First-principles data

With MACE-MPA-0 (machine-learned potential), we obtain for O6 Sn1 Ta2 (C2/m) a modulus of rigidity (Hill average) of 45.66 GPa, a Young's modulus (Voigt–Reuss–Hill average) of 119.8 GPa, a Voigt-Reuss-Hill Poisson ratio ν_VRH of 0.312, a longitudinal sound velocity v_l (polycrystalline) of 4.848 km s⁻¹, an isotropic aggregate V_S of 2.534 km s⁻¹ and a θ_D^el of 342.5 K.
With DFT (r2SCAN), we obtain for N3 Ta1 Th1 (1 3 1) (Cmcm) a specific surface energy of 1.27 J m⁻².
Calculations on chlorine substituting for oxygen (Cl_O) (next to 2 Ca and 3 Ti) in Ca1 O4 Ti2 (Cmcm) (1/24 substitution) with hybrid DFT (HSE06) yield a substitutional energy of 4.93 eV.
With DFT (PBEsol), we obtain for monoclinic aluminium niobate (+3% [010] uniaxial strain, lateral dimensions fixed) a strain energy of 10.56 meV per atom and a uniaxial stress σ (positive in tension) of 9.252 GPa.
Calculations on Cr2 Ir3 V1 (Cmmm) with DFT (r2SCAN) yield a ρλ product along the least favorable axis of 17.2 ×10⁻¹⁶ Ω m².
With DFT (r2SCAN), we obtain for Al3 Be1 Ir4 (P4/mmm) (remark: 60% if the elements aren't told apart) a Wulff area ratio A_{hkl}/A_total for the dominant form of 32 %.
With hybrid DFT (HSE06), we obtain for a random alloy of MgSi0.5Ge0.5N2 (Pna21) a calculated SOC-corrected band gap of 4.87 eV, a calculated minimum vertical gap between the valence and conduction bands of 4.96 eV and a calculated band-gap bowing of 0.38 eV.
Calculations on ordered CdS0.2Se0.2Te0.6 (11-20) (R3m) (d_slab = 6.7 Å) with DFT (r2SCAN) yield a specific surface energy of 0.30 J m⁻².
With DFT (r2SCAN), we obtain for TmPS (Pnma) (at 600 K) a median group velocity v_g of the heat carriers in the most thermally resistive direction of 1.8 km s⁻¹ and a median relaxation time of heat-carrying phonons along the lowest-κ direction of 9.4 ps.
Calculations on C4 Hf1 Si2 V1 (P3m1) with r2SCAN+SOC yield a density of states within about 0.2 eV of the Fermi energy of 0.259 states/eV per atom.
With r2SCAN+rVV10, we obtain for Ba1 Ca2 Se4 Zn1 (Cmcm) (remark: has imaginary modes) a largest imaginary phonon frequency of -28 cm⁻¹, a largest phonon frequency in the Brillouin zone of 264 cm⁻¹ and a frequency of the highest longitudinal optical (LO) mode at the Γ point of 264 cm⁻¹.
With r2SCAN+rVV10, we obtain for Fe(110) on Nb2O5(110) (B-type pentoxide structure) (remark: this method failed a lab check: a work of adhesion's change between two substrates) an interfacial work of separation of 1.62 J m⁻², a work of adhesion (lesser of the work of separation and twice the metal surface energy) of 1.62 J m⁻² and a wetting angle of 115 degrees.
With DFT (r2SCAN), we obtain for O8 S2 Tl1 V1 (C2/m) a magnetic moment of 0.17 μB/atom.
With DFT (PBEsol), we obtain for Mo1 Rh5 (Cmmm) a lowest zone-center optical phonon frequency (negative if imaginary) of 129.9 cm⁻¹.
With SevenNet-0 (machine-learned potential), we obtain for Be1 In2 N4 Si1 (I-42m) an elastic modulus C44 of 90.62 GPa, a Voigt-Reuss-Hill Poisson ratio ν_VRH of 0.298, a longitudinal sound velocity v_l (polycrystalline) of 6.594 km s⁻¹, an isotropic aggregate V_S of 3.537 km s⁻¹ and a θ_D^el of 513.2 K.
Calculations on GaCrO3 (R-3) (start: r²SCAN) with spin-polarised G₀W₀@r2SCAN yield an energy separation from the CBM up to the lowest empty d state in one-shot GW on r2SCAN of 0.00 eV.
With DFT (r2SCAN), we obtain for AuGa2/Ga2AsP(001) an interface energy of 0.728 J m⁻².
Calculations on S1 Sc2 Sn1 (R-3m) with DFT (PBEsol) yield an atomic volume of 20.0 Å³ per atom.
With r2SCAN+rVV10, we obtain for Bi6 Ge1 Te10 (R-3m) a nearest-neighbour bond length d(Ge–Te) of 3.01 Å and a nearest-neighbour bond length d(Bi–Te) of 3.06 Å.
Calculations on Cd1 Cl6 Cs2 Ge1 (Fm-3m) with mBJ yield a harmonic average of the effective mass of holes over crystal directions of 0.762 m_e.
Calculations on Cr3Si-type Mo3Os with DFT (r2SCAN) yield an occupation n_4d per Mo atom of 5.2, a mean energy of the filled molybdenum 4d states measured from the Fermi level of -3.09 eV, an occupation n_5d per Os atom of 6.8 and a mean energy of the filled osmium 5d states measured from the Fermi level of -3.51 eV.
With r2SCAN+rVV10 shifted to the HSE06 gap, we obtain for Hf1 Pd1 Se2 (P21/c) a calculated absorption onset relative to the band gap of 0.12 eV, a direct absorption edge (α = 10 μm⁻¹) of 1.76 eV, an α_direct at λ = 589 nm of 21 per μm and an ideal PCE at 0.5 μm absorber thickness (direct transitions only) of 27.1 %.
Calculations on Ba3CoScO6 (R-3c) with r2SCAN+U yield an average phonon frequency of the Ba atoms of 114 cm⁻¹, an average phonon frequency of the Co atoms of 307 cm⁻¹, an average phonon frequency of the Sc atoms of 298 cm⁻¹ and an average phonon frequency of the O atoms of 383 cm⁻¹.
Calculations on ordered Cd0.2Zn0.8Te (P3m1) with HSE06 with spin–orbit coupling yield a Seebeck coefficient S of the undoped material at 900 K of -539 μV/K.
With r2SCAN+rVV10, we obtain for F6 Hf1 Hg3 O2 (R-3m) a CBM effective mass of 0.36 m_e.
Calculations on N6 Ta1 Ti5 (P-3m1) with hybrid DFT (HSE06) yield an E_f of -1.69 eV/atom.
With r2SCAN+rVV10, we obtain for lithium bisulfate (P21/c) a root-mean-square displacement of Li along one axis at 0 K of 0.088 Å, a root-mean-square displacement of H along one axis at 0 K of 0.131 Å, a root-mean-square displacement of S along one axis at 0 K of 0.049 Å and a root-mean-square displacement of O along one axis at 0 K of 0.071 Å.
With DFT (r2SCAN), we obtain for Cr2 S4 Ti1 (C2/m) a Cr 3d PDOS at E_F (states/eV/Cr atom) of 0.15, a Ti 3d PDOS at E_F (states/eV/Ti atom) of 0.68 and a S 3p PDOS at E_F (states/eV/S atom) of 0.035.
Calculations on Mg1 O6 V1 Y2 (0 0 1) (P21/c) (terminated by 1.5 O (out of 2 O), with MgV beneath, from the bulk band edges) with hybrid DFT (HSE06) yield a surface ionization potential of 5.82 eV.
With DFT (r2SCAN), we obtain for Ba1 Cu1 F1 O4 P1 (P212121) (temperature: 600 K) a frequency ω at which the normalized cumulative κ_L reaches 50% of 44 cm⁻¹ and a frequency ω at which the normalized cumulative κ_L reaches 90% of 160 cm⁻¹.
Calculations on CsCl-type ScPt with DFT (r2SCAN) (remark: without LO-TO splitting) yield a highest phonon wavenumber at q = 0 (without LO–TO splitting) of 159 cm⁻¹.
With r2SCAN+rVV10, we obtain for Ce2 Rb1 S4 (Pnma) a magnetic moment of 0.01 μB/atom.